First-principles data

Q: What does MACE-MPA-0 (machine-learned potential) give for AlB2-type yttrium diboride (-3.6% biaxial strain parallel to (0001))?
A: The elastic strain energy is 39.29 meV atom⁻¹ and the avg. in-plane stress (+ = tension) is -15.11 GPa.

Task: estimate the GFN1-xTB (tight binding) result for zinc-blende aluminum phosphide (No. 216) (applied [001]–[110] shear of +2.25%).
Answer: elastic strain energy 1.638 meV atom⁻¹ and shear stress τ 1.095 GPa

Q: What does SevenNet-0 (machine-learned potential) give for Pb3ZrTi2O9 (No. 99) (+2.4% biaxial strain parallel to (100))?
A: The elastic strain energy is 5.164 meV atom⁻¹ and the avg. in-plane stress (+ = tension) is 2.252 GPa.

Task: estimate the PET-OMat-S (machine-learned potential) result for FeCl2 (P42/mnm) (-2.4% biaxial strain in the (001) plane) (remark: not the ground state).
Answer: elastic strain energy 3.981 meV atom⁻¹ and avg. in-plane stress (+ = tension) -1.269 GPa

Q: What does MACE-MPA-0 (machine-learned potential) give for Au3Ag2Sn (No. 12) (+1.2% biaxial strain parallel to (001))?
A: The elastic strain energy is 2.008 meV atom⁻¹ and the avg. in-plane stress (+ = tension) is 1.381 GPa.

Task: estimate the rVV10 result for cubic sodium sulfide (-1% biaxial strain parallel to (001)).
Answer: elastic strain energy 1.191 meV atom⁻¹ and avg. in-plane stress (+ = tension) -0.633 GPa

Q: What does WC give for zinc-blende boron phosphide (-1.5% biaxial strain parallel to (001))?
A: The elastic strain energy is 6.369 meV atom⁻¹ and the avg. in-plane stress (+ = tension) is -5.875 GPa.

Task: estimate the GFN1-xTB (tight binding) result for InGa3N3Sb (No. 156) (-1.5% (0001) biaxial strain, out-of-plane dimension fixed).
Answer: elastic strain energy 5.068 meV atom⁻¹ and avg. in-plane stress (+ = tension) -3.818 GPa

Task: estimate the MEAM (force field) result for alpha-calcium (-3% biaxial strain parallel to (001)).
Answer: elastic strain energy 5.275 meV atom⁻¹ and avg. in-plane stress (+ = tension) -0.697 GPa

Q: What does DFT-PBEsol give for ordered Si0.5Ge0.5 (No. 164) (+3% (0001) biaxial strain, out-of-plane dimension fixed)?
A: The elastic strain energy is 22.83 meV atom⁻¹ and the avg. in-plane stress (+ = tension) is 5.446 GPa.

Task: estimate the DFT-r2SCAN result for rhombohedral aluminum carbide (uniaxial strain ∥ [0001]: +2.4%).
Answer: elastic strain energy 7.273 meV atom⁻¹ and uniaxial stress (+ tensile, − compressive) 8.477 GPa

Q: What does PET-OMat-S (machine-learned potential) give for rock-salt strontium oxide (-1% biaxial strain parallel to (001))?
A: The elastic strain energy is 2.053 meV atom⁻¹ and the avg. in-plane stress (+ = tension) is -1.914 GPa.

Task: estimate the DFT (LDA) result for AlH3 (R-3c) (-1% biaxial strain in the (10-10) plane).
Answer: elastic strain energy 1.040 meV atom⁻¹ and avg. in-plane stress (+ = tension) -1.336 GPa

Q: What does DFT-PBEsol give for CdHgZnTe3 (No. 44) (+1.5% biaxial strain parallel to (001))?
A: The elastic strain energy is 1.947 meV atom⁻¹ and the avg. in-plane stress (+ = tension) is 0.674 GPa.

Q: What does DFT-PBE give for KTaO3 (Pm-3m) (+1% biaxial strain in the (001) plane)?
A: The elastic strain energy is 3.556 meV atom⁻¹ and the avg. in-plane stress (+ = tension) is 4.412 GPa.

Task: estimate the WC result for half-Heusler titanium cobalt antimonide (+1.2% biaxial strain parallel to (001)).
Answer: elastic strain energy 4.158 meV atom⁻¹ and avg. in-plane stress (+ = tension) 3.640 GPa

Q: What does optB88-vdW give for beryllium (Be) (No. 194) (uniaxial strain ∥ [0001]: -2.4%) (remark: doubtful)?
A: The elastic strain energy is 5.238 meV atom⁻¹.

Task: estimate the BKS (force field) result for β-cristobalite silica (No. 122) (-3% biaxial strain parallel to (110)).
Answer: elastic strain energy 6.285 meV atom⁻¹ and avg. in-plane stress (+ = tension) -1.903 GPa

Q: What does DFT-PBE give for hcp silver (+1% (0001) biaxial strain, out-of-plane dimension fixed) (remark: doubtful)?
A: The elastic strain energy is 2.247 meV atom⁻¹.

Q: What does SevenNet-l3i5 (machine-learned potential) give for K2Zn6O7 (P42/mnm) (+0.75% biaxial strain in the (100) plane)?
A: The elastic strain energy is -1.061 meV atom⁻¹ and the avg. in-plane stress (+ = tension) is 0.687 GPa.

Task: estimate the PET-OMat-S (machine-learned potential) result for NiAs-type palladium monotelluride (ε = -3.6% along [0001], all other strain components zero).
Answer: elastic strain energy 12.70 meV atom⁻¹ and uniaxial stress (+ tensile, − compressive) -5.444 GPa

Task: estimate the DFT (LDA) result for Mo4STe7 (Pm) (+1.2% shear strain between [100] and [001]).
Answer: elastic strain energy 0.211 meV atom⁻¹ and shear stress τ 0.238 GPa

Task: estimate the PET-OMat-S (machine-learned potential) result for silicon carbide (SiC) (No. 156) (-0.75% biaxial strain parallel to (0001)).
Answer: elastic strain energy 2.010 meV atom⁻¹ and avg. in-plane stress (+ = tension) -4.096 GPa

Q: What does LAK give for sphalerite zinc selenide (+2% biaxial strain parallel to (111))?
A: The elastic strain energy is 9.123 meV atom⁻¹ and the avg. in-plane stress (+ = tension) is 2.637 GPa.